Calculated properties

Compound & Symmetry & System & Functional & Cubic-to-harmonic force ratio in percent at classical thermal displacements & Percentage of the inverse lifetime of heat-carrying phonons due to four-phonon collisions & Coherence contribution to lattice thermal conductivity in percent \\
\hline
CuZnW$_{2}$O$_{8}$ (copper zinc tungsten oxide) & P1 & at a temperature of 300 K & r2SCAN & 15 & 9 & 8 \\